DFT results

PBEsol+DMFT run on V2WTaS8 in Pmm2, +2.4% biaxial strain in the (010) plane finished: linear specific heat coefficient γ = 34.15 mJ/(mol K²)
r²SCAN+rVV10 run on LaCaBr4 in C2/c finished: energy above the convex hull = 23 meV atom⁻¹, cohesive energy = 4.23 eV atom⁻¹, DOS at E_F = 0.12 per eV per atom, bare Sommerfeld coefficient = 1.74 mJ/(mol K²), density = 4.62 g/cm3